Simulation summary

## Ca<sub>2</sub>HfZrAs<sub>4</sub> (calcium hafnium zirconium arsenide) (P2/m)
r²SCAN results
conventional cell volume: 183.4 Å³
number of atoms in the cell: 8

## Mo-Co-Ni compound MoCo<sub>2</sub>Ni (I4/mmm)
PBEsol results
conventional cell volume: 89.91 Å³
number of formula units Z: 2

## Mg-Zr-Ag-Zn compound MgZrAgZn (F-43m)
r²SCAN results
conventional cell volume: 291.8 Å³
number of formula units Z: 4

## Al4SiO8 (C2/m)
rigid-ion Morse (force field) results
conventional cell volume: 240.1 Å³
number of formula units Z: 2